Mg5RhAu6 [Immm]; r2SCAN; energy of formation: -0.51 eV/atom